First-principles data

1. HfN2Y (R-3m): r²SCAN reflectance (450 nm) 2 %, reflectance (550 nm) 74 %, reflectance (633 nm) 87 %, reflectance (650 nm) 88 %
2. HfRu6Ta5 (Cmmm): r²SCAN reflectance (450 nm) 55 %, reflectance (550 nm) 50 %, reflectance (633 nm) 49 %, reflectance (650 nm) 49 %
3. Pd3Te4V (P-43m): r2SCAN+rVV10 reflectance (450 nm) 38 %, reflectance (550 nm) 41 %, reflectance (633 nm) 37 %, reflectance (650 nm) 41 %
4. B6PdSc2 (Pbam): r²SCAN reflectance (450 nm) 43 %, reflectance (550 nm) 47 %, reflectance (633 nm) 44 %, reflectance (650 nm) 43 %
5. In2Mg2Rh (Ibam): r²SCAN reflectance (450 nm) 63 %, reflectance (550 nm) 68 %, reflectance (633 nm) 66 %, reflectance (650 nm) 67 %
6. Cl6LiNiRb2 (P-3m1): r2SCAN+U+rVV10 reflectance (450 nm) 15 %, reflectance (550 nm) 7 %, reflectance (633 nm) 5 %, reflectance (650 nm) 5 %
7. Ti2Nb6Ru (C2/m): r²SCAN reflectance (450 nm) 58 %, reflectance (550 nm) 63 %, reflectance (633 nm) 63 %, reflectance (650 nm) 62 %
8. Ca2Rh2Sn (C2/c): r²SCAN reflectance (450 nm) 53 %, reflectance (550 nm) 53 %, reflectance (633 nm) 53 %, reflectance (650 nm) 53 %
9. ordered TiGa0.5Al2.5 (Pbam): r²SCAN reflectance (450 nm) 46 %, reflectance (550 nm) 50 %, reflectance (633 nm) 44 %, reflectance (650 nm) 43 %
10. Al3La2SiZn4 (P-4m2): r²SCAN reflectance (450 nm) 59 %, reflectance (550 nm) 60 %, reflectance (633 nm) 60 %, reflectance (650 nm) 59 %
11. NiRh2Zn8 (Immm): r²SCAN reflectance (450 nm) 47 %, reflectance (550 nm) 59 %, reflectance (633 nm) 60 %, reflectance (650 nm) 60 %
12. MoPTi (P-62m): r²SCAN reflectance (450 nm) 56 %, reflectance (550 nm) 59 %, reflectance (633 nm) 60 %, reflectance (650 nm) 59 %